First-principles data

crystal & space group & method & remark & result \\
\hline
FePt$_3$ & No. 139 & r²SCAN & not the ground state & cell volume (Z = 2) 117.8 Å³ \\
In$_6$GaAlSb$_8$ & No. 160 & PET-OMAD-S (machine-learned potential) & - & unit cell volume (hexagonal axes) 1590 Å³; number of formula units Z 3; volume per atom 33.12 Å³ \\
C15 CaNi$_2$ & - & PBEsol & - & unit cell volume 352.9 Å³; number of atoms in the cell 24 \\
CuBi$_3$ & No. 14 & r²SCAN+rVV10 & - & unit-cell volume (Z = 16) 1880 Å³ \\